Ba1 O6 Sr2 U1 (Pc) by r²SCAN shifted to the HSE06 gap → photon energy at which the direct absorption coefficient reaches 1 μm⁻¹ 4.29 eV, computed absorption onset relative to the band gap 0.13 eV, photon energy at which the direct absorption coefficient reaches 10 μm⁻¹ 5.15 eV, optical absorption coefficient for vertical transitions at a wavelength of 589 nm 0.00 per μm, ideal PCE at 0.5 μm absorber thickness (direct transitions only) 0.0 %
Ca3 P6 Pa2 Pu1 (C2/m) by r²SCAN → Pa spin moment magnitude (with SOC) 0.19 μ_B, Pu spin moment magnitude (with SOC) 4.53 μ_B, net spin magnetisation including spin-orbit coupling 5.47 μB per formula unit
Ba1 Ce2 N4 Zn1 (Cmcm) by r²SCAN → per-atom electron population of the occupied Ba(5p) states 5.9, occupied Ba 5p band centre relative to the VBM -12.02 eV, per-atom electron population of the occupied Ce(5d) states 1.8, occupied Ce 5d band centre relative to the VBM -2.16 eV, per-atom electron population of the occupied Ce(4f) states 1.0, occupied Ce 4f band centre relative to the VBM -0.79 eV
B8 Hf3 Tm1 (P6/mmm) by r²SCAN → volumetric mass density 10.68 g cm⁻³, density of states at the Fermi energy 0.133 per eV per atom
X1-lanthanum oxyorthosilicate, Dy_La defect, 4e site (0.01, 0.12, 0.23) by r²SCAN with HSE06 band edges (remark: further charges may be stable; 4f levels left out) → donor level (0/+) above E_v 0.83 eV, donor ionization energy (0/+) 5.41 eV
a-Ga₂O₃, P_O defect, mean value for the sites sampled by HSE06 (remark: this method failed its lab check; a learned potential made the glass) → U_eff (q = 0) -0.97 eV
quadruple perovskite YCu₃Fe₄O₁₂ (Im3̄), (100) surface plane, half a plane of Fe termination above 2 O, from the bulk band edges by r²SCAN+U → surface electron affinity (EA) 5.6 eV
Sr2Pd4AgGa3 (P-4m2) by r²SCAN → resistivity × MFP, worst axis 23.3 ×10⁻¹⁶ Ω m²
calcite-type VBO3 (R-3c) by r²SCAN0 → computed band gap E_g 4.2 eV
MgY2ZrN4 (I-42m), on the lattice of MgIn2ZrN4 by r²SCAN → computed lowest direct bandgap 2.550 eV
Ca2 Hf1 S4 (Cmmm), temp. 600 K by r²SCAN → median group velocity of heat-carrying phonons along the direction of lowest thermal conductivity 1.9 km/s, median τ of heat-carrying phonons along the direction of lowest κ 5.6 ps
Ge3 Y5 (P6₃/mcm) by r²SCAN → density of states at the Fermi level 0.49 per eV per atom
Fe3 O3 Se2 Sr2 (Pbam), temp. 600 K by r²SCAN → 3rd-order/2nd-order force ratio in percent for thermal displacements with classical statistics 28, percent 4-phonon contribution to τ⁻¹ of heat-carrying phonons 24, percentage of lattice thermal conductivity from wave-like tunnelling 33
Ag2 Al1 F5 (Immm) by r²SCAN → CBM effective mass 0.58 m_0
HgCd3SnTe6 (Cc) by HSE06 → formation energy from the elements -0.3 eV per atom
Cd1 In2 Ni9 (P3̄m1), cell parameters taken from Pt₉CdIn₂ by PBEsol+DMFT → largest persistent d-electron local moment in the paramagnet 0.494 μ_B, largest instantaneous d-shell magnetic moment 1.027 μ_B, quasiparticle mass enhancement 3.310
Cu1 Hf4 Zr1 (P4/mmm) by r²SCAN → Re(ε) at 633 nm -7.5, imaginary dielectric function ε_2(633 nm) 18
Ti2Co4Al3 (P-3m1) by r²SCAN → interband imaginary permittivity ε″ at 0.5 eV 31, interband imaginary permittivity ε″ at 0.75 eV 23, interband imaginary permittivity ε″ at 1 eV 21, interband imaginary permittivity ε″ at 1.25 eV 20, interband imaginary permittivity ε″ at 1.5 eV 17, interband imaginary permittivity ε″ at 2 eV 19
Ir1 Mn1 Ta1 Zn1 (I4̄m2) by r²SCAN → principal component of the electric field gradient at the tantalum site -2.85 ×10²¹ V/m², magnitude of the Ta quadrupole coupling constant 219 MHz, max. NQR freq. (Ta) 46.0 MHz, electric field gradient asymmetry η at the manganese nucleus 0.00
O4 Rb1 S1 Tl1 (Cmcm) by r²SCAN → average Bader volume of Rb 26.0 Å³, average Bader volume of Tl 30.5 Å³, average Bader volume of S 3.6 Å³, average Bader volume of O 17.2 Å³
Bi2 Cl1 O4 Y1 (P4/mmm), negative charge carriers (e⁻) by r²SCAN with spin–orbit coupling → maximum power factor divided by relaxation time at room temperature 2.4 ×10¹⁰ W/(m K² s), maximum power factor divided by relaxation time at 600 K 6.6 ×10¹⁰ W/(m K² s), maximum power factor divided by relaxation time at 900 K 12 ×10¹⁰ W/(m K² s)
Cd4 Pb1 S4 Se1 (R3m), cell parameters taken from Cd₄HgS₄Se by r²SCAN → computed band gap E_g 1.5 eV
Pd1 Sn4 Sr1 (Cmcm) by r²SCAN → NN Pd–Sn separation 2.68 Å, distance between nearest tin atoms 3.10 Å, NN Sr–Sn separation 3.38 Å
SrCa2SnN (P4/mmm) by r²SCAN+rVV10 → colour parameter L* 49, CIELAB red-green coordinate a* -2, CIE 1976 b* coordinate -15, chroma in the CIE L*a*b* colour space 15